Formula	Symmetry	Method	Result
α-BaZrP2O8	C2/m	MACE-MPA-0 (machine-learned potential)	volume of the unit cell (24 atoms) 378.6 Å³
Li4Co3V(PO4)4	Pm	r²SCAN+U	conventional cell volume 285.9 Å³; number of formula units Z 1